DFT results

| Crystal | Symmetry | Functional | Remark | Maximum zone-center phonon frequency (no LO-TO splitting) [cm⁻¹] |
|---|---|---|---|---|
| SnSi$_{5}$Ge$_{6}$ | C222, #21 | GFN1-xTB (tight binding) | without LO-TO splitting | 349 |